Within r2SCAN meta-GGA, rhombohedral LiCu(CN)2 in R-3m is found to have a phonon frequency ω of the strongest Raman-active mode with ω > 50 cm⁻¹ of 2225 cm⁻¹, a differential Raman cross-section per unit volume of the most intense peak above 50 cm⁻¹ of 443.9 10⁻⁹ per cm and steradian, a Raman efficiency summed over all non-longitudinal modes above 50 cm⁻¹ of 603.9 10⁻⁹ per cm and steradian, an integrated intensity of the strongest Raman peak relative to the total above 50 cm⁻¹ (LO modes excluded) of 74 % and a highest Γ-point phonon frequency without LO–TO splitting of 2225 cm⁻¹.
cubic Cs2NaRhF6 in Fm-3m was studied in DFT (PBEsol), where its phonon frequency ω of the strongest Raman-active mode with ω > 50 cm⁻¹ equals 200 cm⁻¹, its differential Raman cross-section per unit volume of the most intense peak above 50 cm⁻¹ equals 74.4 10⁻⁹ per cm and steradian, its Raman efficiency summed over all non-longitudinal modes above 50 cm⁻¹ equals 162.4 10⁻⁹ per cm and steradian, its integrated intensity of the strongest Raman peak relative to the total above 50 cm⁻¹ (LO modes excluded) equals 46 % and its highest Γ-point phonon frequency without LO–TO splitting equals 510 cm⁻¹.
orthorhombic Nb3N5 in Cmcm was studied in r2SCAN meta-GGA, where its phonon frequency ω of the strongest Raman-active mode with ω > 50 cm⁻¹ equals 142 cm⁻¹, its differential Raman cross-section per unit volume of the most intense peak above 50 cm⁻¹ equals 18327.9 10⁻⁹ per cm and steradian, its Raman efficiency summed over all non-longitudinal modes above 50 cm⁻¹ equals 51666.1 10⁻⁹ per cm and steradian, its fraction of the total integrated Raman intensity in the strongest peak equals 35 % and its highest Γ-point phonon frequency without LO–TO splitting equals 843 cm⁻¹.